Computed values

With r²SCAN (on a learned potential's structures, which DFT didn't relax again where its forces were small, with any size correction from that potential's own relaxations), we obtain for alpha-Al2O3 [No. 167] (ion: O, by: vacancy, directions: 3) a migration barrier E_m for 3D O diffusion by the vacancy mechanism of 1.87 eV.